DFT (r2SCAN) predicts that C5 La4 (space group Pbam) has a volume-specific absorption cross-section σ_abs/V of a small sphere in H₂O (400–700 nm) of 21 μm²/μm³ and a volume-specific absorption cross-section σ_abs/V of a small sphere in H₂O (700–1350 nm) of 12 μm²/μm³. r2SCAN with HSE06 band edges predicts that Be_{Si} in Ag2 Be1 Se4 Si1 (space group I-4) (remark: further charges may be stable) has a number of unpaired electrons in the 0 charge state of 0.00, a number of unpaired electrons in the -1 charge state of 1 and a number of unpaired electrons in the -2 charge state of 0.00. DFT (r2SCAN) predicts that K3NaBe2F8 (space group P-3m1) has a principal EFG component V_zz at the Na site of -0.40 ×10²¹ V/m², a η_Q(Na) of 0.00, a modulus of the sodium nuclear quadrupole coupling e²Qq/h of 0.995 MHz, a highest pure quadrupole resonance frequency of sodium of 0.497 MHz, a principal EFG component V_zz at the Be site of -0.22 ×10²¹ V/m² and a η_Q(Be) of 0.00. DFT (r2SCAN) gives Os1 Ta1 Ti4 (001) (space group C2/m) a workfunction of 3.69 eV. DFT (r2SCAN) gives O14 Rh1 Si2 Sr8 (space group C2) (for T = 300 K) a phonon frequency below which 50% of the heat is carried for a grain size of 100 nm of 59 1/cm and a phonon frequency below which 90% of the heat is carried for a grain size of 100 nm of 492 1/cm. r2SCAN + SOC predicts that HoN (space group Fm-3m) (remark: The undoped crystal's own electrons and holes change the coefficient by 10 μV/K or more up to 10¹⁹ per cm³ at 600 K and up to 10²⁰ at 900 K, and the second set's often at heavier doping and lower temperature too. Those values, of which some even have their sign reversed, hang on the gap, and on giving electrons and holes the same relaxation time. r2SCAN usually makes a gap too narrow. In the DFT code and without spin-orbit coupling, HSE06 gives these bands a gap of 0.89 eV) has an intrinsic electrical conductivity divided by the relaxation time at 300 K of 0.0016 ×10¹⁸ per Ω m s, an intrinsic electrical conductivity divided by the relaxation time at 600 K of 0.19 ×10¹⁸ per Ω m s and an intrinsic electrical conductivity divided by the relaxation time at 900 K of 1.3 ×10¹⁸ per Ω m s. PET-OMat-S (machine-learned potential) gives V8Rh (space group I4/mmm) (-1.2% uniaxial strain along [001]) an E(ε) − E(0) of 1.140 meV atom⁻¹ and a uniaxial tensile stress (negative in compression) of -2.250 GPa. DFT (r2SCAN) predicts that Ga4 Pd1 Rh5 (space group P4/mmm) has a density of states at the Fermi level of 0.56 per eV per atom. DFT (r2SCAN) gives Al2 La1 Pd4 Y1 (space group P-6m2) a real part ε_1 of the complex permittivity for 633 nm light of -5.8 and an imaginary part of the dielectric function at 633 nm of 7.4. r2SCAN+rVV10 predicts that monolayer SiH stacked on monolayer WSi2N4 has an E_bind of 11.13 meV/Å^2, an interlayer spacing of 2.637 angstrom and an interface dipole of 0.051 eV. DFT-PBEsol gives MnAl (manganese aluminum) (space group Pm-3m) ((110) biaxial strain, ε = +1.6%) a mean atomic volume of 12.6 Å³ per atom. DFT (r2SCAN) gives Ga1 Ge1 Pt2 Sr1 (space group P4/nmm) an avg. Bader vol. (Sr) of 17.6 Å³, an avg. Bader vol. (Pt) of 24.8 Å³, an avg. Bader vol. (Ga) of 15.2 Å³ and an avg. Bader vol. (Ge) of 16.2 Å³. DFT-PBEsol gives TaMo15 (space group Pm-3m) (+1.5% biaxial strain in the (001) plane) (remark: doubtful) an E(ε) − E(0) of 11.64 meV atom⁻¹. DFT (r2SCAN) predicts that Ga1 La2 Pd2 (space group C2/m) has a principal EFG component V_zz at the Ga site of 5.07 ×10²¹ V/m², a η_Q(Ga) of 0.07, a modulus of the gallium nuclear quadrupole coupling e²Qq/h of 21.0 MHz and a highest pure quadrupole resonance frequency of gallium of 10.5 MHz. DFT (r2SCAN) gives Na2 O6 Os1 Ru1 (space group P2_1/c) an E_coh with spin-orbit coupling of 4.73 eV atom⁻¹. r2SCAN+rVV10 gives Fr3 Mo1 S4 (space group Pmmn) a density of states at the Fermi level of 0.40 per eV per atom. DFT (r2SCAN) predicts that TmHg (space group Pm-3m) has an orbital-resolved DOS at E_F for Tm 5d (eV⁻¹ per Tm atom) of 0.84 and an orbital-resolved DOS at E_F for Hg 5d (eV⁻¹ per Hg atom) of 0.031. r2SCAN+U gives FeAl(BO3)2 (space group R-3) (at 600 K) an intragranular κ_lat along the a axis (grain size 100 nm) of 8.2 W/(m K), a lattice thermal conductivity along the b axis within a single 100 nm grain of 8.2 W/(m K) and a lattice thermal conductivity along the c axis within a single 100 nm grain of 6.3 W/(m K). DFT (r2SCAN) gives Cl1 O4 Sb3 (210) (space group P2/c) (outermost layer SbOCl, subsurface Sb) a theoretical surface gap of 3.00 eV. r2SCAN+U predicts that Fe5 Mn1 O24 P6 (space group P1) has a number of electrons in occupied 2p states per O atom of 5.1 and a centre of gravity of the occupied O 2p states with respect to the top of the valence band of -3.67 eV. r2SCAN+rVV10 gives C12H36Br8N6O2Pd3 (space group P-1) an average Bader charge of N of -1.09 e, an average Bader charge of H of 0.27 e, an average Bader charge of Pd of 0.54 e, an average Bader charge of C of 0.16 e, an average Bader charge of O of -1.22 e and an average Bader charge of Br of -0.51 e. DFT (r2SCAN) predicts that BiB3O6 (BIBO) (space group Pca2_1) has a heat of formation of -2.31 eV atom⁻¹. DFT (r2SCAN) predicts that Mn1 Zn4 Zr5 (space group P4/mmm) has a principal EFG component V_zz at the Mn site of -1.38 ×10²¹ V/m², a η_Q(Mn) of 0.00, a modulus of the manganese nuclear quadrupole coupling e²Qq/h of 11.0 MHz and a highest pure quadrupole resonance frequency of manganese of 3.31 MHz. DFT (r2SCAN) gives Sr3SiO5 (space group P4/ncc) a 298 K rms displacement ⟨u_c²⟩^(1/2) of strontium atoms of 0.086 angstrom, an rms thermal displacement of Sr atoms normal to the c axis at 298 K of 0.087 angstrom, a 298 K rms displacement ⟨u_c²⟩^(1/2) of silicon atoms of 0.062 angstrom, an rms thermal displacement of Si atoms normal to the c axis at 298 K of 0.073 angstrom, a 298 K rms displacement ⟨u_c²⟩^(1/2) of oxygen atoms of 0.101 angstrom and an rms thermal displacement of O atoms normal to the c axis at 298 K of 0.105 angstrom. r2SCAN+rVV10 gives Br6 Ca2 Pu1 (space group R-3) a hull distance of 77 meV atom⁻¹, a cohesive energy of 3.95 eV atom⁻¹, a crystal density of 4.20 g/cm^3 and a ΔH_f (incl. SOC) of -2.015 eV atom⁻¹. DFT (r2SCAN) gives Ag1 Cu3 Ge4 Sr2 (space group P-4m2) an avg. Bader vol. (Sr) of 18.1 Å³, an avg. Bader vol. (Cu) of 16.3 Å³, an avg. Bader vol. (Ag) of 20.4 Å³ and an avg. Bader vol. (Ge) of 21.6 Å³. DFT (r2SCAN) predicts that Co2 La1 Si2 Sr1 (space group P4mm) has a CIELAB lightness of 73, a CIE a* of 5, a b* (CIELAB color) of 8 and a chroma (C*_ab) of 9. r2SCAN+rVV10 shifted to the HSE06 gap predicts that As2 Ba2 Li1 (space group C2/m) has a long-wavelength limit of the optical refractive index n_∞ of 3.02, an optical permittivity ε_opt of 9.11, a n(589 nm) of 3.83, a Δn (long-wavelength limit) of 0.215, an optical birefringence at 589 nm of 0.905 and a direct absorption edge (α = 1 μm⁻¹) of 1.47 eV. r2SCAN+U predicts that La2NiPtO6 (space group C2/m) has an energy offset ΔE to the next same-spin valence band of 0.20 eV. r2SCAN+rVV10 with HSE06 band edges gives Au (110) [Fm-3m] deposited on Bi2MgO6 (110) [P4_2/mnm] (remark: this method failed a lab check: a barrier's change between two metals on one substrate) an n-type barrier height of -0.87 eV and a p-type barrier height of 1.93 eV. hybrid DFT (HSE06) gives the C_{i}-P_{C} associate in diamond (carbon) (remark: the host may rearrange around P_C–C_i(-1)) an association energy for Fermi level in the middle of the gap (> 0 is attractive) of 2.06 eV and an association energy for Fermi level at the conduction band minimum (> 0 is attractive) of 5.77 eV. linear response in r2SCAN gives La1 Zn5 (space group P6/mmm) a r2SCAN electron-phonon coupling constant λ including any spin-orbit correction of 0.56.